At the r²SCAN+SOC level, hexagonal Mo3WS8 in P-6m2 (remark: The undoped crystal's own electrons and holes change the coefficient by 10 μV/K or more up to 10¹⁸ per cm³ at 900 K, and the second set's often at heavier doping and lower temperature too. Those values hang on the gap, and on giving electrons and holes the same relaxation time. r2SCAN usually makes a gap too narrow) shows a thermopower S (undoped, a direction, 600 K) of -127 μV K⁻¹ and a thermopower S (undoped, a direction, 900 K) of -68 μV K⁻¹. At the r²SCAN+SOC level, tetragonal In2CuPSe2 in I-4m2 (remark: The undoped crystal's own electrons and holes change the coefficient by 10 μV/K or more up to 10¹⁸ per cm³ at 300 K, up to 10¹⁹ at 600 K and up to 10²⁰ at 900 K, and the second set's often at heavier doping and lower temperature too. Those values, of which some even have their sign reversed, hang on the gap, and on giving electrons and holes the same relaxation time. r2SCAN usually makes a gap too narrow) shows a Seebeck coefficient at zero doping and T = 600 K of -101 μV K⁻¹ and a Seebeck coefficient at zero doping and T = 900 K of -84 μV K⁻¹. According to HSE06+SOC, CrB-type NbB in Cmcm has a Seebeck coefficient at zero doping and T = 300 K of -11 μV K⁻¹, a Seebeck coefficient at zero doping and T = 600 K of -21 μV K⁻¹ and a Seebeck coefficient at zero doping and T = 900 K of -29 μV K⁻¹. According to HSE06+SOC, Ca5Al2Sb6 in Pbam has a Seebeck coefficient at zero doping and T = 300 K of -120 μV K⁻¹, a Seebeck coefficient at zero doping and T = 600 K of -28 μV K⁻¹ and a Seebeck coefficient at zero doping and T = 900 K of 15 μV K⁻¹. According to r²SCAN+SOC, tetragonal Ga3Rh in P42/mnm (remark: The undoped crystal's own electrons and holes change the coefficient by 10 μV/K or more up to 10²¹ per cm³ at 300 K, up to 10²¹ at 600 K and up to 10²¹ at 900 K, and the second set's often at heavier doping and lower temperature too. Those values, of which some even have their sign reversed, hang on the overlap, and on giving electrons and holes the same relaxation time. HSE06 gives these bands no gap) has a Seebeck coefficient at zero doping and T = 300 K of 2 μV K⁻¹, a Seebeck coefficient at zero doping and T = 600 K of -1 μV K⁻¹ and a Seebeck coefficient at zero doping and T = 900 K of -11 μV K⁻¹. According to r²SCAN+SOC, orthorhombic SnCdCu2Te2Se2 in Fmm2 (remark: The undoped crystal's own electrons and holes change the coefficient by 10 μV/K or more up to 10¹⁹ per cm³ at 300 K, up to 10²⁰ at 600 K and up to 10²⁰ at 900 K, and the second set's often at heavier doping and lower temperature too. Those values, of which some even have their sign reversed, hang on the overlap, and on giving electrons and holes the same relaxation time. r2SCAN can close a real gap. HSE06 gives these bands a gap of 0.39 eV) has a thermopower S (undoped, a direction, 300 K) of 28 μV K⁻¹, a thermopower S (undoped, a direction, 600 K) of 10 μV K⁻¹, a thermopower S (undoped, a direction, 900 K) of 9 μV K⁻¹, an undoped b-axis Seebeck coefficient at 300 K of -83 μV K⁻¹, an undoped b-axis Seebeck coefficient at 600 K of -98 μV K⁻¹ and an undoped b-axis Seebeck coefficient at 900 K of -91 μV K⁻¹. At the r²SCAN+SOC level, BiSe2 in C2/m (remark: The undoped crystal's own electrons and holes change the coefficient by 10 μV/K or more up to 10¹⁸ per cm³ at 600 K and up to 10¹⁹ at 900 K, and the second set's often at heavier doping and lower temperature too. Those values hang on the gap, and on giving electrons and holes the same relaxation time. r2SCAN usually makes a gap too narrow. HSE06 gives these bands a gap of 0.99 eV) shows a Seebeck coefficient at zero doping and T = 600 K of -216 μV K⁻¹ and a Seebeck coefficient at zero doping and T = 900 K of -129 μV K⁻¹. At the HSE06+SOC level, monoclinic SrBaAs6 in Cm shows a Seebeck coefficient at zero doping and T = 300 K of 54 μV K⁻¹, a Seebeck coefficient at zero doping and T = 600 K of 11 μV K⁻¹ and a Seebeck coefficient at zero doping and T = 900 K of -5 μV K⁻¹. At the r²SCAN+SOC level, hexagonal PdLaAs in P63/mmc (remark: The undoped crystal's own electrons and holes change the coefficient by 10 μV/K or more up to 10²⁰ per cm³ at 300 K, up to 10²⁰ at 600 K and up to 10²⁰ at 900 K, and the second set's often at heavier doping and lower temperature too. Those values, of which some even have their sign reversed, hang on the overlap, and on giving electrons and holes the same relaxation time. r2SCAN can close a real gap. HSE06 gives these bands no gap) shows a thermopower S (undoped, a direction, 300 K) of -8 μV K⁻¹, a thermopower S (undoped, a direction, 600 K) of 6 μV K⁻¹, a thermopower S (undoped, a direction, 900 K) of 20 μV K⁻¹, a Sc (undoped, 300 K) of -9 μV K⁻¹, a Sc (undoped, 600 K) of -62 μV K⁻¹ and a Sc (undoped, 900 K) of -100 μV K⁻¹. According to r²SCAN+SOC, orthorhombic PdErP in Pnma (remark: The undoped crystal's own electrons and holes change the coefficient by 10 μV/K or more up to 10¹⁹ per cm³ at 300 K, up to 10²⁰ at 600 K and up to 10²⁰ at 900 K, and the second set's often at heavier doping and lower temperature too. Those values, of which some even have their sign reversed, hang on the overlap, and on giving electrons and holes the same relaxation time. r2SCAN can close a real gap. In the DFT code and without spin-orbit coupling, HSE06 gives these bands no gap) has a Sc (undoped, 300 K) of 8 μV K⁻¹, a Sc (undoped, 600 K) of -37 μV K⁻¹ and a Sc (undoped, 900 K) of -50 μV K⁻¹. According to r²SCAN+SOC, cubic In7Pt3 in Im-3m (remark: The undoped crystal's own electrons and holes change the coefficient by 10 μV/K or more up to 10²¹ per cm³ at 300 K, up to 10²¹ at 600 K and up to 10²¹ at 900 K, and the second set's often at heavier doping and lower temperature too. Those values, of which some even have their sign reversed, hang on the overlap, and on giving electrons and holes the same relaxation time. HSE06 gives these bands no gap) has a Seebeck coefficient at zero doping and T = 300 K of 0 μV K⁻¹, a Seebeck coefficient at zero doping and T = 600 K of -2 μV K⁻¹ and a Seebeck coefficient at zero doping and T = 900 K of -2 μV K⁻¹. According to r²SCAN+SOC, tetragonal Ga3AgAs2Se2 in P-4m2 (remark: The undoped crystal's own electrons and holes change the coefficient by 10 μV/K or more up to 10¹⁸ per cm³ at 600 K and up to 10¹⁹ at 900 K, and the second set's often at heavier doping and lower temperature too. Those values, of which some even have their sign reversed, hang on the gap, and on giving electrons and holes the same relaxation time. r2SCAN usually makes a gap too narrow. HSE06 gives these bands a gap of 0.87 eV) has a Seebeck coefficient at zero doping and T = 300 K of -534 μV K⁻¹, a Seebeck coefficient at zero doping and T = 600 K of -272 μV K⁻¹ and a Seebeck coefficient at zero doping and T = 900 K of -185 μV K⁻¹. At the r²SCAN+SOC level, Pt2NiGe in Fmmm (remark: The undoped crystal's own electrons and holes change the coefficient by 10 μV/K or more up to 10²¹ per cm³ at 300 K, up to 10²¹ at 600 K and up to 10²¹ at 900 K, and the second set's often at heavier doping and lower temperature too. Those values, of which some even have their sign reversed, hang on the overlap, and on giving electrons and holes the same relaxation time. HSE06 gives these bands no gap) shows a thermopower S (undoped, a direction, 300 K) of 16 μV K⁻¹, a thermopower S (undoped, a direction, 600 K) of 3 μV K⁻¹, a thermopower S (undoped, a direction, 900 K) of -28 μV K⁻¹, an undoped b-axis Seebeck coefficient at 300 K of 18 μV K⁻¹, an undoped b-axis Seebeck coefficient at 600 K of 11 μV K⁻¹ and an undoped b-axis Seebeck coefficient at 900 K of -15 μV K⁻¹. At the r²SCAN+SOC level, monoclinic RhAgF4 in P21/c (remark: The undoped crystal's own electrons and holes change the coefficient by 10 μV/K or more up to 10¹⁸ per cm³ at 600 K and up to 10¹⁹ at 900 K, and the second set's often at heavier doping and lower temperature too. Those values hang on the gap, and on giving electrons and holes the same relaxation time. r2SCAN usually makes a gap too narrow. HSE06 gives these bands a gap of 2.27 eV) shows a Seebeck coefficient at zero doping and T = 600 K of 139 μV K⁻¹ and a Seebeck coefficient at zero doping and T = 900 K of 52 μV K⁻¹. At the r²SCAN+SOC level, orthorhombic GaNaK2As2 in Ibam shows a Seebeck coefficient at zero doping and T = 900 K of -643 μV K⁻¹. According to r²SCAN+SOC, orthorhombic SnHgAg2Te2Se2 in Fmm2 (remark: The undoped crystal's own electrons and holes change the coefficient by 10 μV/K or more up to 10¹⁹ per cm³ at 300 K, up to 10²⁰ at 600 K and up to 10²⁰ at 900 K, and the second set's often at heavier doping and lower temperature too. Those values, of which some even have their sign reversed, hang on the overlap, and on giving electrons and holes the same relaxation time. r2SCAN can close a real gap. HSE06 gives these bands a gap of 0.12 eV) has a thermopower S (undoped, a direction, 300 K) of 30 μV K⁻¹, a thermopower S (undoped, a direction, 600 K) of 29 μV K⁻¹, a thermopower S (undoped, a direction, 900 K) of 30 μV K⁻¹, an undoped b-axis Seebeck coefficient at 300 K of -106 μV K⁻¹, an undoped b-axis Seebeck coefficient at 600 K of -133 μV K⁻¹ and an undoped b-axis Seebeck coefficient at 900 K of -137 μV K⁻¹. At the r²SCAN+SOC level, type-II clathrate Ge (remark: The undoped crystal's own electrons and holes change the coefficient by 10 μV/K or more up to 10¹⁸ per cm³ at 900 K, and the second set's often at heavier doping and lower temperature too. Those values hang on the gap, and on giving electrons and holes the same relaxation time. r2SCAN usually makes a gap too narrow. In the DFT code and without spin-orbit coupling, HSE06 gives these bands a gap of 1.43 eV) shows a Seebeck coefficient at zero doping and T = 600 K of -624 μV K⁻¹ and a Seebeck coefficient at zero doping and T = 900 K of -494 μV K⁻¹. At the HSE06+SOC level, TaCoSi in Pnma shows a Seebeck coefficient at zero doping and T = 300 K of 10 μV K⁻¹, a Seebeck coefficient at zero doping and T = 600 K of 5 μV K⁻¹ and a Seebeck coefficient at zero doping and T = 900 K of -1 μV K⁻¹. According to r²SCAN+SOC, orthorhombic K2SiP2 in Ibam has a thermopower S (undoped, a direction, 900 K) of -905 μV K⁻¹, an undoped b-axis Seebeck coefficient at 900 K of -373 μV K⁻¹ and a Sc (undoped, 900 K) of 14 μV K⁻¹. At the HSE06+SOC level, tetragonal BiAl2As in I-42d shows a thermopower S (undoped, a direction, 600 K) of -518 μV K⁻¹, a thermopower S (undoped, a direction, 900 K) of -327 μV K⁻¹, a Sc (undoped, 600 K) of -306 μV K⁻¹ and a Sc (undoped, 900 K) of -141 μV K⁻¹. At the r²SCAN+SOC level, orthorhombic Ag2SrSiSe4 in I222 (remark: The undoped crystal's own electrons and holes change the coefficient by 10 μV/K or more up to 10¹⁸ per cm³ at 900 K, and the second set's often at heavier doping and lower temperature too. Those values hang on the gap, and on giving electrons and holes the same relaxation time. r2SCAN usually makes a gap too narrow. HSE06 gives these bands a gap of 0.97 eV) shows a Sc (undoped, 300 K) of -248 μV K⁻¹, a Sc (undoped, 600 K) of -129 μV K⁻¹ and a Sc (undoped, 900 K) of -92 μV K⁻¹. According to HSE06+SOC, monoclinic IrSbS4 in C2/m has a Seebeck coefficient at zero doping and T = 900 K of 62 μV K⁻¹. At the r²SCAN+SOC level, monoclinic Ga3AsS3 in Cm shows a Seebeck coefficient along the maximum-conductivity direction at zero doping and T = 900 K of -148 μV K⁻¹, an intrinsic Seebeck coefficient along the second most conductive axis at 900 K of -763 μV K⁻¹ and a thermopower S at 900 K (undoped, direction of third-highest electrical conductivity) of -454 μV K⁻¹. According to r²SCAN+SOC, monoclinic Zn2Cd2TeSe3 in C2 has a Seebeck coefficient at zero doping and T = 600 K of -720 μV K⁻¹ and a Seebeck coefficient at zero doping and T = 900 K of -476 μV K⁻¹. According to r²SCAN+SOC, tetragonal Be2GeSiP4 in I-4 has a Seebeck coefficient at zero doping and T = 600 K of 40 μV K⁻¹ and a Seebeck coefficient at zero doping and T = 900 K of 97 μV K⁻¹. According to r²SCAN+SOC, orthorhombic Cd3MgTe4 in Amm2 has a thermopower S (undoped, a direction, 900 K) of -480 μV K⁻¹, an undoped b-axis Seebeck coefficient at 900 K of -510 μV K⁻¹ and a Sc (undoped, 900 K) of -491 μV K⁻¹. At the HSE06+SOC level, tetragonal InCuGeSe4 in I-4 shows a Seebeck coefficient at zero doping and T = 900 K of -598 μV K⁻¹. At the r²SCAN+SOC level, orthorhombic Ti2HfN4 in Cmcm (remark: The undoped crystal's own electrons and holes change the coefficient by 10 μV/K or more up to 10²¹ per cm³ at 300 K, up to 10²¹ at 600 K and up to 10²¹ at 900 K, and the second set's often at heavier doping and lower temperature too. Those values hang on the overlap, and on giving electrons and holes the same relaxation time. r2SCAN can close a real gap. HSE06 gives these bands no gap) shows a Seebeck coefficient at zero doping and T = 300 K of 2 μV K⁻¹, a Seebeck coefficient at zero doping and T = 600 K of 2 μV K⁻¹ and a Seebeck coefficient at zero doping and T = 900 K of 3 μV K⁻¹. At the HSE06+SOC level, orthorhombic AgYBaTeSe2 in Cmcm shows a Seebeck coefficient at zero doping and T = 900 K of 31 μV K⁻¹. At the HSE06+SOC level, Cu4In3AlSe8 in P1 shows a Seebeck coefficient along the maximum-conductivity direction at zero doping and T = 600 K of -625 μV K⁻¹, a Seebeck coefficient along the maximum-conductivity direction at zero doping and T = 900 K of -410 μV K⁻¹, an intrinsic Seebeck coefficient along the second most conductive axis at 600 K of -642 μV K⁻¹, an intrinsic Seebeck coefficient along the second most conductive axis at 900 K of -438 μV K⁻¹, a thermopower S at 600 K (undoped, direction of third-highest electrical conductivity) of -599 μV K⁻¹ and a thermopower S at 900 K (undoped, direction of third-highest electrical conductivity) of -392 μV K⁻¹. According to r²SCAN+SOC, orthorhombic AlHg2CuTe4 in Pmn21 (remark: The undoped crystal's own electrons and holes change the coefficient by 10 μV/K or more up to 10¹⁸ per cm³ at 600 K and up to 10¹⁹ at 900 K, and the second set's often at heavier doping and lower temperature too. Those values, of which some even have their sign reversed, hang on the gap, and on giving electrons and holes the same relaxation time. r2SCAN usually makes a gap too narrow. HSE06 gives these bands a gap of 0.80 eV) has a Sc (undoped, 600 K) of -291 μV K⁻¹ and a Sc (undoped, 900 K) of -199 μV K⁻¹. According to r²SCAN+SOC, rhombohedral ZnBiO3 in R3 (remark: The undoped crystal's own electrons and holes change the coefficient by 10 μV/K or more up to 10¹⁸ per cm³ at 600 K and up to 10¹⁹ at 900 K, and the second set's often at heavier doping and lower temperature too. Those values, of which some even have their sign reversed, hang on the gap, and on giving electrons and holes the same relaxation time. r2SCAN usually makes a gap too narrow. HSE06 gives these bands a gap of 1.46 eV) has a thermopower S (undoped, a direction, 600 K) of -203 μV K⁻¹, a thermopower S (undoped, a direction, 900 K) of -175 μV K⁻¹, a Sc (undoped, 600 K) of -311 μV K⁻¹ and a Sc (undoped, 900 K) of -263 μV K⁻¹.